Calculated properties

Li₈CdTl₃ [Cm, no. 8] was studied in DFT (r2SCAN), where its spectral width of the hyperbolic regime equals 0.00 eV and its average interband contribution to Im(ε) in the 800–2500 nm range equals 26.
Within DFT (r2SCAN), Ca₃Ni₃Zn [Cmcm, no. 63] is found to have a spectral width of the hyperbolic regime of 0.00 eV and an average interband contribution to Im(ε) in the 800–2500 nm range of 33.
Within DFT (r2SCAN), ScMg₂Au₂ [Pmmn, no. 59] is found to have a spectral width of the hyperbolic regime of 0.00 eV and an average interband contribution to Im(ε) in the 800–2500 nm range of 38.
Within DFT (r2SCAN), RbPdH₃ [P6₃/mmc, no. 194] is found to have a spectral width of the hyperbolic regime of 2.81 eV and an average interband contribution to Im(ε) in the 800–2500 nm range of 0.30.
Within DFT (r2SCAN), Ag₅InGa₂ [Immm, no. 71] is found to have a spectral width of the hyperbolic regime of 0.00 eV and an average interband contribution to Im(ε) in the 800–2500 nm range of 56.
Cr2FeNi9 [P4/mmm] was studied in DFT (r2SCAN), where its spectral width of the hyperbolic regime equals 0.00 eV and its average interband contribution to Im(ε) in the 800–2500 nm range equals 52.
Ag5ZnAl2 [Pbam] was studied in DFT (r2SCAN), where its spectral width of the hyperbolic regime equals 0.00 eV and its average interband contribution to Im(ε) in the 800–2500 nm range equals 21.
Within DFT (r2SCAN), Cu₃Ga [Imm2, no. 44] is found to have a spectral width of the hyperbolic regime of 0.00 eV and an average interband contribution to Im(ε) in the 800–2500 nm range of 20.
Within DFT (r2SCAN), LaNi₂Al [R3̄m, no. 166] is found to have a spectral width of the hyperbolic regime of 0.00 eV and an average interband contribution to Im(ε) in the 800–2500 nm range of 25.
Within DFT (r2SCAN), SrAg₄Ge₂ [Cmmm, no. 65] is found to have a spectral width of the hyperbolic regime of 0.00 eV and an average interband contribution to Im(ε) in the 800–2500 nm range of 23.
Within DFT (r2SCAN), Co5Zn2GaB2 [P4/mbm] is found to have a spectral width of the hyperbolic regime of 0.00 eV and an average interband contribution to Im(ε) in the 800–2500 nm range of 30.
Li₂CaMg₁₀ [Fmmm, no. 69] was studied in DFT (r2SCAN), where its spectral width of the hyperbolic regime equals 0.00 eV and its average interband contribution to Im(ε) in the 800–2500 nm range equals 48.
CaCuGa [C2/m, no. 12] was studied in DFT (r2SCAN), where its spectral width of the hyperbolic regime equals 0.00 eV and its average interband contribution to Im(ε) in the 800–2500 nm range equals 34.
VRh₆Ir [P4/mmm, no. 123] was studied in DFT (r2SCAN), where its spectral width of the hyperbolic regime equals 0.00 eV and its average interband contribution to Im(ε) in the 800–2500 nm range equals 92.
Within DFT (r2SCAN), Ca₂Ni₃ [Immm, no. 71] is found to have a spectral width of the hyperbolic regime of 0.00 eV and an average interband contribution to Im(ε) in the 800–2500 nm range of 28.
V₄Mo₃Pd [P4/mmm, no. 123] was studied in DFT (r2SCAN), where its spectral width of the hyperbolic regime equals 0.00 eV and its average interband contribution to Im(ε) in the 800–2500 nm range equals 82.